Calculated properties

Q: What does HSE06+D3(BJ) give for the In_Sn defect (site 2 of 2) in ordered Sn0.8Ge0.2Se2 (space group P-3m1) (substituted fraction x = 1/12)?
A: The substitution energy is 0.68 eV.

Q: What does r2SCAN meta-GGA give for Sr2Rh4InGa3 (space group P-4m2)?
A: The interband part of Im ε(ω) at a photon energy of 3 eV is 8.5 and the interband part of Im ε(ω) at a photon energy of 5 eV is 3.6.

Q: What does r²SCAN+rVV10 and r²SCAN give for Na2CdSnS4 (space group I-4)?
A: The elastic tensor component C16 is -1.1 GPa.

Task: estimate the r²SCAN shifted to the HSE06 gap result for NH4MnAs3S6 (space group R3).
Answer: direct absorption edge (α = 1 μm⁻¹) 2.94 eV, theoretical offset of the absorption onset above the band gap 0.04 eV, direct absorption edge (α = 10 μm⁻¹) 3.08 eV, coefficient of direct absorption for 589 nm light 0.00 per μm and η_max of an ideal 0.5 μm thick solar cell (direct transitions only) 5.2 %

Q: What does HSE06 hybrid DFT give for BaAgBiSe3 (space group P21/c)?
A: The theoretical energy band gap is 2.23 eV.

Task: estimate the r²SCAN0 result for B2 Lu1 O6 Y1 (space group R-3).
Answer: optical dielectric constant 2.99, lowest optical phonon frequency at Γ 115 cm^-1 and wavenumber of the highest vibrational mode at the Brillouin zone center with TO–LO splitting 1420 cm^-1

Q: What does r²SCAN+rVV10 give for C15H11AsOS2 (space group Cc)?
A: The As 4p PDOS per atom integrated over occupied states is 2.7, the mean energy of the filled arsenic 4p states measured from the valence band edge is -2.94 eV, the O 2p PDOS per atom integrated over occupied states is 4.2, the mean energy of the filled oxygen 2p states measured from the valence band edge is -4.98 eV, the S 3p PDOS per atom integrated over occupied states is 3.7 and the mean energy of the filled sulfur 3p states measured from the valence band edge is -3.83 eV.

Q: What does HSE06+D3 give for SiH3I (space group Pmn21) (at 3 GPa)?
A: The a is 6.564 Å, the b-axis length is 5.770 Å, the c-axis length is 4.149 Å, the theoretical density is 3.340 g/cc, the average nearest-neighbor distance is 1.664 Å and the shortest H–X distance (X in the first shell) is 1.472 Å.

Task: estimate the DFT (PBEsol) result for Co1 Cr1 Pt2 (space group P4/mmm) (remark: doubtful).
Answer: elastic constant C13 170.4 GPa, elastic constant C33 384.6 GPa, elastic constant C44 171.9 GPa, largest local spin magnetic moment μ_spin 2.579 μ_B, Poisson's ratio (Voigt–Reuss–Hill average) 0.250 and longitudinal wave velocity of the polycrystalline aggregate 5.248 km s⁻¹

Q: What does r2SCAN meta-GGA give for Ir1 La6 Rh2 (space group P21/c)?
A: The bulk resistivity times mean free path along the axis where the product is largest is 34.1 ×10⁻¹⁶ Ω m².

Q: What does r2SCAN meta-GGA give for Ca1 Cu2 O4 (space group Pmna)?
A: The mean on-site force constant Φii of Ca is 112 N/m, the mean on-site force constant Φii of Cu is 432 N/m and the mean on-site force constant Φii of O is 226 N/m.

Task: estimate the r2SCAN meta-GGA result for Al1 Mn1 Ta1 (space group Cmcm).
Answer: r²SCAN-calculated μ_0M_s 0.00 T

Task: estimate the r²SCAN+rVV10 result for the (0001) surface of Cs3B2C6 (space group R-3m).
Answer: surface energy σ 0.10 J m-2

Q: What does r²SCAN with HSE06 band edges give for the Pm_Ca defect in Ca2 O4 Zr1 (space group Pbam) (at the chemical potential limit most favorable to the defect) (remark: further charges may be stable)?
A: The E_form at the VBM (q = +1) is -4.34 eV and the E_form at the VBM (q = -1) is 6.05 eV.

Q: What does r2SCAN meta-GGA give for Al1 N2 Zr3 (space group P63/mmc)?
A: The Al 3p PDOS per atom integrated over occupied states is 2.2, the band center ε_3p − EF of occupied Al states is -2.18 eV, the Zr 4d PDOS per atom integrated over occupied states is 2.7, the band center ε_4d − EF of occupied Zr states is -2.87 eV, the N 2p PDOS per atom integrated over occupied states is 4.1 and the band center ε_2p − EF of occupied N states is -5.01 eV.

Q: What does r2SCAN meta-GGA give for P2 Pt7 Sb2 Y1 (space group I4/mmm)?
A: The heat of formation is -0.74 eV per atom.

Task: estimate the r2SCAN meta-GGA result for LaNiAl6 (space group P4/mmm).
Answer: mean E_vac for a set of vacancies 1.20 eV

Q: What does optB88-vdW give for the Si_Al defect (next to 9 Al and 3 Cu) in Al4 Co1 Cu1 (space group P3m1) (substituted fraction x = 1/16) (remark: doubtful: it includes the strain energy of another functional's geometry)?
A: The substitution energy is 0.67 eV.

Q: What does DFT (PBEsol) give for Ni2 Sc2 Te1 (space group P-6m2)?
A: The lowest zone-center optical phonon frequency (negative if imaginary) is 91.09 cm^-1.

Task: estimate the r2SCAN meta-GGA result for Sc3Pt4Zn (space group P4/mmm).
Answer: R(450 nm) 44 %, R(550 nm) 43 %, R(633 nm) 50 % and R(650 nm) 50 %

Task: estimate the the RPA on a reaction (on r²SCAN's orbitals) result for aluminum antimonide (space group F-43m).
Answer: RPA reaction energy for loss of solid Sb 0.65 eV per Sb atom

Q: What does r²SCAN+rVV10 give for Pm-3m ZrRh3(100) on Im-3m W(100), fit 3?
A: The W_sep is 5.92 J m-2, the shortest film–substrate distance is 2.42 Å and the contact potential is 0.288 eV.

Q: What does r2SCAN meta-GGA give for Ga2 N1 Nb3 (space group P4132)?
A: The V/N is 14.3 A^3/atom.

Q: What does r2SCAN meta-GGA give for the Cr3Si/Si (111) interface, with segregated Mg?
A: The specific interface energy γi is 1.38 J m-2.

Task: estimate the HSE12s result for Au2AgZn (space group P4/mmm).
Answer: N(E) within ~0.2 eV of EF 0.235 states/eV per atom and average Fermi velocity 12.80 10⁵ m/s

Task: estimate the r2SCAN meta-GGA result for Al4 Rh1 Ru3 (space group P4/mmm).
Answer: average Bader charge of Ru -2.13 e, average Bader charge of Rh -1.92 e and average Bader charge of Al 2.07 e

Task: estimate the r²SCAN with HSE06 band edges result for the Sn_Ba defect in Ba2 O6 Sn1 Ti1 (space group Fm-3m) (remark: further charges may be stable).
Answer: ZPL energy for electron capture by the +2 charge state 2.79 eV, structural relaxation energy after a defect of charge +2 captures an electron 1.49 eV, mean phonon energy Eph for capture of an electron by the +2 charge state 46 meV, lower bound on the electron–phonon coupling strength (Huang–Rhys S) for electron capture at defect charge +2 32.1 and luminescence band maximum for radiative capture of an electron by the defect with charge +2 1.31 eV

Q: What does HSE06+D3 give for C7H7FN2S (space group P-1) (at 2 gigapascals)?
A: The theoretical energy band gap is 4.21 eV.

Task: estimate the r2SCAN meta-GGA result for Ca2 Pd6 Zn9 (space group P6/mmm).
Answer: Fermi-level density of states 0.31 per eV per atom

Task: estimate the HSE06 hybrid DFT result for Bi2 Cd2 K1 Na1 (space group P4mm).
Answer: lowest zone-center optical phonon frequency (negative if imaginary) 27.79 cm^-1

Task: estimate the r²SCAN+rVV10 with HSE06 band edges result for the Xe (111)/ZrSe2 (0001) interface.
Answer: hole barrier from Xe into ZrSe2 -2.11 eV and electron barrier from ZrSe2 into Xe 4.01 eV

Q: What does PET-OMat-S (machine-learned potential) give for sodium ozonide (space group P21) (under uniaxial strain of +1% in the [001] direction)?
A: The lowest zone-center optical phonon frequency (negative if imaginary) is 87.16 cm^-1.